{"compound": "IrC", "space_group": "No. 194", "method": "hybrid DFT (HSE06)", "electronic DOS in a window of about ±0.2 eV centered on the Fermi energy [states/eV per atom]": 0.449, "avg. Fermi velocity vF [10⁵ m/s]": 4.555}
{"compound": "Mg3Ti2VN6", "space_group": "No. 2", "method": "DFT (r2SCAN)", "closest V–N contact distance [angstrom]": 1.90, "closest Ti–N contact distance [angstrom]": 1.93, "closest Mg–N contact distance [angstrom]": 2.16}